{"compound": "cubic Cu7Au", "space_group": "Fm-3m", "method": "r²SCAN", "unit cell volume [Å³]": 394.2, "number of formula units Z": 4}
{"compound": "orthorhombic CsBC7", "space_group": "Amm2", "method": "PBEsol", "unit cell volume (18 atoms) [Å³]": 262.7}
{"compound": "HfZrO4", "space_group": "P-421m", "method": "r²SCAN", "unit cell volume [Å³]": 151.6, "number of atoms in the cell": 12, "volume per atom [Å³]": 12.63}
{"compound": "monoclinic Pt5Si2", "space_group": "C2/c", "method": "r²SCAN", "unit cell volume (Z = 4) [Å³]": 423.1, "volume per atom [Å³]": 15.11}
{"compound": "BaAg2Ga", "space_group": "R-3m", "method": "PET-OMat-S (machine-learned potential)", "unit cell volume (hexagonal axes) [Å³]": 327.6, "number of atoms in the cell": 12, "volume per atom [Å³]": 27.30}
{"compound": "InAlO3", "space_group": "R3c", "method": "AM05", "unit cell volume (hexagonal axes, 30 atoms) [Å³]": 307.0, "volume per atom [Å³]": 10.23}
{"compound": "orthorhombic TbInSiO5", "space_group": "Pbca", "method": "r²SCAN", "unit cell volume [Å³]": 781.4, "number of atoms in the cell": 64, "volume per atom [Å³]": 12.21}
{"compound": "CsAuP2S7", "space_group": "C2/c", "method": "r2SCAN+rVV10", "unit cell volume (Z = 4) [Å³]": 1149, "volume per atom [Å³]": 26.12}
{"compound": "tetragonal Ge4S2SeTe", "space_group": "P4/mmm", "method": "SevenNet-0 (machine-learned potential)", "unit cell volume (8 atoms) [Å³]": 183.1, "volume per atom [Å³]": 22.88}
{"compound": "orthorhombic AlB3N4", "space_group": "Amm2", "method": "MACE-MPA-0 (machine-learned potential)", "unit cell volume (16 atoms) [Å³]": 114.9}
{"compound": "wurtzite InSb", "method": "PBEsol", "unit cell volume [Å³]": 138.7, "number of formula units Z": 2}
{"compound": "Rb3CrBr6", "space_group": "R-3c", "method": "r2SCAN+U+rVV10", "unit cell volume (hexagonal axes, Z = 6) [Å³]": 2099}
{"compound": "Gd2MnFeC4", "space_group": "Pm", "method": "r²SCAN", "unit cell volume [Å³]": 102.6, "number of formula units Z": 1}
{"compound": "Cu3Mn(SeO3)4", "space_group": "P-1", "method": "r2SCAN+U", "unit cell volume [Å³]": 236.6, "number of atoms in the cell": 20}
{"compound": "rhombohedral Zr2Ti3Ir", "space_group": "R-3m", "method": "SCAN+rVV10", "unit cell volume (hexagonal axes, Z = 3) [Å³]": 324.3}
{"compound": "orthorhombic BaSiN2", "space_group": "Cmce", "method": "r2SCAN+rVV10", "unit cell volume (Z = 8) [Å³]": 481.9}